With r²SCAN, we obtain for MoRhPd [I4mm] a calculated band-gap energy of 0.00 eV.